We ran PBEsol+DMFT on CaFe2Si2 (calcium iron silicide) (space group I4/mmm, no. 139) and found that its largest long-lived d-shell local moment in the paramagnetic state is 0.558 Bohr magnetons, its largest instantaneous d-shell magnetic moment is 1.765 Bohr magnetons and its quasiparticle mass renormalisation is 1.672.
We ran PBEsol+DMFT on delta′-niobium(III) nitride and found that its largest long-lived d-shell local moment in the paramagnetic state is 0.000 Bohr magnetons, its largest instantaneous d-shell magnetic moment is 1.566 Bohr magnetons and its quasiparticle mass renormalisation is 1.072.